First-principles data

1. AgBO2 (silver metaborate) (space group C2/c, No. 15), free holes: HSE06 with spin–orbit coupling Seebeck coefficient at 300 K and a carrier concentration of 1e+18 cm⁻³ 644 uV/K, Seebeck coefficient at 300 K and a carrier concentration of 1e+19 cm⁻³ 446 uV/K, Seebeck coefficient at 300 K and a carrier concentration of 1e+20 cm⁻³ 253 uV/K, Seebeck coefficient at 300 K and a carrier concentration of 1e+21 cm⁻³ 96 uV/K
2. Bi3ReO8 (space group I2_13, No. 199): r2SCAN unsigned quadrupole coupling constant (QCC) of Re 154 MHz, position of the highest-frequency peak in the rhenium NQR spectrum 46.2 MHz
3. Ag16Ga8Al8TeSe31 (space group P1, No. 1): HSEsol calculated energy gap 1.75 eV
4. tetradymite (Bi2Te2S), electron carriers: r2SCAN with spin–orbit coupling (remark: The undoped crystal's own electrons and holes change the coefficient by 10 μV/K or more up to 10¹⁸ per cm³ at 300 K, up to 10¹⁹ at 600 K and up to 10¹⁹ at 900 K, and the second set's often at heavier doping and lower temperature too. Those values hang on the gap, and on giving electrons and holes the same relaxation time. r2SCAN usually makes a gap too narrow. HSE06 gives these bands a gap of 0.18 eV) maximum S²σ/τ at 300 K 2.6 ×10¹⁰ W/(m K² s), maximum S²σ/τ at 600 K 8.0 ×10¹⁰ W/(m K² s), maximum S²σ/τ at 900 K 21 ×10¹⁰ W/(m K² s)